Calculated properties

compound, space group, method, result
Rh2In2Sn intermetallic, P3m1, DFT-PBEsol, unit cell volume (Z = 1) 94.35 Å³; volume per atom 18.87 Å³
ordered SiTe0.5S1.5, C2, DFT-r2SCAN, unit cell volume 309.1 Å³; number of atoms in the cell 12
La7RuPt2, Cmc21, DFT-PBEsol, volume of the unit cell 1137 Å³; number of atoms in the cell 40
BiAu3Na2KSb, R3m, SOGGA, unit cell volume (hexagonal axes) 610.7 Å³; number of formula units Z 3
Ir5Ni intermetallic, P4/mmm, SevenNet-0 (machine-learned potential), cell volume V 83.67 Å³; number of formula units Z 1
hydrogen trititanate, C2/m, RPBE, unit cell volume (48 atoms) 618.2 Å³; volume per atom 12.88 Å³
B3Al2Sb5, C2, DFT-r2SCAN, volume of the conventional unit cell (Z = 2) 446.2 Å³
barium calcium tin antimonide BaCaSn2Sb4, Cmme, DFT-r2SCAN, cell volume V 1020 Å³; number of formula units Z 4; volume per atom 31.89 Å³
TiCl2Br2, P2/c, r2SCAN+D3(BJ), cell volume V (Z = 2) 271.5 Å³; volume per atom 27.15 Å³
scandium aluminum arsenide ScAlAs2, P-4m2, PET-MAD-S 1.6 (machine-learned potential), unit cell volume (4 atoms) 102.6 Å³; volume per atom 25.65 Å³
Ca2BaNP, P4/mmm, HSE12s, cell volume (5 atoms) 122.2 Å³; volume per atom 24.45 Å³
GaAlP2, R3m, DFT-PBE, unit cell volume (hexagonal axes) 250.8 Å³; number of formula units Z 3